DFT results

crystal	symmetry	case	functional	ΔV on adding one Ne atom [Å³]	ΔM_tot of the cell on adding one Ne atom [Bohr magnetons]
Co₇Ge	Pmm2, orthorhombic	interstitial neon	r²SCAN	21.5	1.49